r²SCAN run on Al3Ca2Rh (P6_3/mmc) finished: ωp = 3.65 eV, root-mean-square Fermi velocity = 4.54 ×10⁵ m/s, product of electrical resistivity ρ and carrier mean free path λ = 17.7 ×10⁻¹⁶ Ω m², minimum plasma energy ħω_p = 3.06 eV, ωp,max = 3.91 eV, product of bulk resistivity and mean free path (ρ0λ) along the optimal axis = 15.5 ×10⁻¹⁶ Ω m²
r²SCAN run on LaNiRhGe2 (I-4m2) finished: ωp = 4.28 eV, root-mean-square Fermi velocity = 4.98 ×10⁵ m/s, product of electrical resistivity ρ and carrier mean free path λ = 14.4 ×10⁻¹⁶ Ω m², minimum plasma energy ħω_p = 3.68 eV, ωp,max = 5.30 eV, product of bulk resistivity and mean free path (ρ0λ) along the optimal axis = 10.3 ×10⁻¹⁶ Ω m²
r²SCAN run on ZrCoRhAl (F-43m) finished: ωp = 3.33 eV, root-mean-square Fermi velocity = 4.54 ×10⁵ m/s, product of electrical resistivity ρ and carrier mean free path λ = 20.6 ×10⁻¹⁶ Ω m²
r²SCAN run on Cu2GaPt (P4/mmm) finished: ωp = 7.00 eV, root-mean-square Fermi velocity = 7.65 ×10⁵ m/s, product of electrical resistivity ρ and carrier mean free path λ = 8.54 ×10⁻¹⁶ Ω m², minimum plasma energy ħω_p = 5.78 eV, ωp,max = 7.54 eV, product of bulk resistivity and mean free path (ρ0λ) along the optimal axis = 8.06 ×10⁻¹⁶ Ω m²
r²SCAN run on ScSiV (Pnma) finished: ωp = 0.28 eV, root-mean-square Fermi velocity = 1.31 ×10⁵ m/s, product of electrical resistivity ρ and carrier mean free path λ = 862 ×10⁻¹⁶ Ω m², minimum plasma energy ħω_p = 0.27 eV, ωp,max = 0.31 eV, product of bulk resistivity and mean free path (ρ0λ) along the optimal axis = 755 ×10⁻¹⁶ Ω m²
r²SCAN run on Cu3Si (C2/m) finished: ωp = 7.36 eV, root-mean-square Fermi velocity = 10.1 ×10⁵ m/s, product of electrical resistivity ρ and carrier mean free path λ = 9.52 ×10⁻¹⁶ Ω m², minimum plasma energy ħω_p = 6.71 eV, ωp,max = 7.66 eV, product of bulk resistivity and mean free path (ρ0λ) along the optimal axis = 8.67 ×10⁻¹⁶ Ω m²
r²SCAN run on Cu2SrZn2 (C2/c) finished: ωp = 4.41 eV, root-mean-square Fermi velocity = 5.94 ×10⁵ m/s, product of electrical resistivity ρ and carrier mean free path λ = 16.0 ×10⁻¹⁶ Ω m², minimum plasma energy ħω_p = 4.08 eV, ωp,max = 4.92 eV, product of bulk resistivity and mean free path (ρ0λ) along the optimal axis = 13.4 ×10⁻¹⁶ Ω m²
r²SCAN run on BaSrGe4 (Immm) finished: ωp = 4.61 eV, root-mean-square Fermi velocity = 7.51 ×10⁵ m/s, product of electrical resistivity ρ and carrier mean free path λ = 18.0 ×10⁻¹⁶ Ω m², minimum plasma energy ħω_p = 2.80 eV, ωp,max = 5.80 eV, product of bulk resistivity and mean free path (ρ0λ) along the optimal axis = 12.2 ×10⁻¹⁶ Ω m²
r²SCAN run on FeMn2N8Sr8 (C2/m) finished: ωp = 0.99 eV, root-mean-square Fermi velocity = 1.79 ×10⁵ m/s, product of electrical resistivity ρ and carrier mean free path λ = 94.9 ×10⁻¹⁶ Ω m², minimum plasma energy ħω_p = 0.09 eV, ωp,max = 1.69 eV, product of bulk resistivity and mean free path (ρ0λ) along the optimal axis = 33.5 ×10⁻¹⁶ Ω m²
r²SCAN run on ordered YAs0.5P0.5 (P4/mmm) finished: ωp = 1.49 eV, root-mean-square Fermi velocity = 5.30 ×10⁵ m/s, product of electrical resistivity ρ and carrier mean free path λ = 123 ×10⁻¹⁶ Ω m², minimum plasma energy ħω_p = 1.41 eV, ωp,max = 1.64 eV, product of bulk resistivity and mean free path (ρ0λ) along the optimal axis = 104 ×10⁻¹⁶ Ω m²
r²SCAN run on Al2H2V5 (C2/m) finished: ωp = 1.95 eV, root-mean-square Fermi velocity = 1.72 ×10⁵ m/s, product of electrical resistivity ρ and carrier mean free path λ = 24.8 ×10⁻¹⁶ Ω m², minimum plasma energy ħω_p = 1.24 eV, ωp,max = 2.65 eV, product of bulk resistivity and mean free path (ρ0λ) along the optimal axis = 14.5 ×10⁻¹⁶ Ω m²
r²SCAN run on Al3CaNi (P2_1/m) finished: ωp = 4.52 eV, root-mean-square Fermi velocity = 5.78 ×10⁵ m/s, product of electrical resistivity ρ and carrier mean free path λ = 15.3 ×10⁻¹⁶ Ω m², minimum plasma energy ħω_p = 3.31 eV, ωp,max = 5.92 eV, product of bulk resistivity and mean free path (ρ0λ) along the optimal axis = 9.77 ×10⁻¹⁶ Ω m²
r2SCAN+rVV10 run on Ag2AlMnTe4 (I-4) finished: ωp = 2.09 eV, root-mean-square Fermi velocity = 3.56 ×10⁵ m/s, product of electrical resistivity ρ and carrier mean free path λ = 45.5 ×10⁻¹⁶ Ω m², minimum plasma energy ħω_p = 2.09 eV, ωp,max = 2.10 eV, product of bulk resistivity and mean free path (ρ0λ) along the optimal axis = 43.9 ×10⁻¹⁶ Ω m²
r²SCAN run on LaZn3 (R-3m) finished: ωp = 4.20 eV, root-mean-square Fermi velocity = 4.94 ×10⁵ m/s, product of electrical resistivity ρ and carrier mean free path λ = 14.4 ×10⁻¹⁶ Ω m², minimum plasma energy ħω_p = 3.97 eV, ωp,max = 4.62 eV, product of bulk resistivity and mean free path (ρ0λ) along the optimal axis = 12.5 ×10⁻¹⁶ Ω m²
r²SCAN run on AsGe3La2Pt4 (P-4m2) finished: ωp = 4.13 eV, root-mean-square Fermi velocity = 4.57 ×10⁵ m/s, product of electrical resistivity ρ and carrier mean free path λ = 14.2 ×10⁻¹⁶ Ω m², minimum plasma energy ħω_p = 2.43 eV, ωp,max = 4.76 eV, product of bulk resistivity and mean free path (ρ0λ) along the optimal axis = 11.3 ×10⁻¹⁶ Ω m²
r²SCAN run on AgLaPd (Pmma) finished: ωp = 3.93 eV, root-mean-square Fermi velocity = 4.87 ×10⁵ m/s, product of electrical resistivity ρ and carrier mean free path λ = 16.5 ×10⁻¹⁶ Ω m², minimum plasma energy ħω_p = 3.30 eV, ωp,max = 4.43 eV, product of bulk resistivity and mean free path (ρ0λ) along the optimal axis = 13.2 ×10⁻¹⁶ Ω m²
r²SCAN run on GePt8 (I4/mmm) finished: ωp = 5.57 eV, root-mean-square Fermi velocity = 4.02 ×10⁵ m/s, product of electrical resistivity ρ and carrier mean free path λ = 7.22 ×10⁻¹⁶ Ω m², minimum plasma energy ħω_p = 5.46 eV, ωp,max = 5.77 eV, product of bulk resistivity and mean free path (ρ0λ) along the optimal axis = 6.70 ×10⁻¹⁶ Ω m²
r²SCAN run on Mn3NiRh12 (P4/mmm) finished: ωp = 4.62 eV, root-mean-square Fermi velocity = 3.18 ×10⁵ m/s, product of electrical resistivity ρ and carrier mean free path λ = 8.06 ×10⁻¹⁶ Ω m², minimum plasma energy ħω_p = 3.91 eV, ωp,max = 4.94 eV, product of bulk resistivity and mean free path (ρ0λ) along the optimal axis = 7.11 ×10⁻¹⁶ Ω m²
r²SCAN run on Hg2TcZr3 (P4/mmm) finished: ωp = 3.24 eV, root-mean-square Fermi velocity = 3.44 ×10⁵ m/s, product of electrical resistivity ρ and carrier mean free path λ = 17.4 ×10⁻¹⁶ Ω m², minimum plasma energy ħω_p = 3.09 eV, ωp,max = 3.31 eV, product of bulk resistivity and mean free path (ρ0λ) along the optimal axis = 17.1 ×10⁻¹⁶ Ω m²
r²SCAN run on Ag2Au9Al4 (P-3m1) finished: ωp = 6.41 eV, root-mean-square Fermi velocity = 10.3 ×10⁵ m/s, product of electrical resistivity ρ and carrier mean free path λ = 12.8 ×10⁻¹⁶ Ω m², minimum plasma energy ħω_p = 5.13 eV, ωp,max = 6.97 eV, product of bulk resistivity and mean free path (ρ0λ) along the optimal axis = 11.2 ×10⁻¹⁶ Ω m²
r2SCAN+rVV10 run on GaInMnS4 (R3m) finished: ωp = 0.91 eV, root-mean-square Fermi velocity = 2.02 ×10⁵ m/s, product of electrical resistivity ρ and carrier mean free path λ = 152 ×10⁻¹⁶ Ω m², minimum plasma energy ħω_p = 0.37 eV, ωp,max = 1.08 eV, product of bulk resistivity and mean free path (ρ0λ) along the optimal axis = 106 ×10⁻¹⁶ Ω m²
r²SCAN run on LaPtZn2Ga (Imm2) finished: ωp = 5.13 eV, root-mean-square Fermi velocity = 5.53 ×10⁵ m/s, product of electrical resistivity ρ and carrier mean free path λ = 11.0 ×10⁻¹⁶ Ω m², minimum plasma energy ħω_p = 3.99 eV, ωp,max = 5.65 eV, product of bulk resistivity and mean free path (ρ0λ) along the optimal axis = 9.02 ×10⁻¹⁶ Ω m²
r²SCAN run on Y2Pd3PtAl2 (P3m1) finished: ωp = 4.81 eV, root-mean-square Fermi velocity = 5.49 ×10⁵ m/s, product of electrical resistivity ρ and carrier mean free path λ = 13.0 ×10⁻¹⁶ Ω m², minimum plasma energy ħω_p = 3.73 eV, ωp,max = 5.26 eV, product of bulk resistivity and mean free path (ρ0λ) along the optimal axis = 11.2 ×10⁻¹⁶ Ω m²
r²SCAN run on ScPdAg (Cmcm) finished: ωp = 3.61 eV, root-mean-square Fermi velocity = 4.41 ×10⁵ m/s, product of electrical resistivity ρ and carrier mean free path λ = 18.5 ×10⁻¹⁶ Ω m², minimum plasma energy ħω_p = 3.07 eV, ωp,max = 3.93 eV, product of bulk resistivity and mean free path (ρ0λ) along the optimal axis = 15.7 ×10⁻¹⁶ Ω m²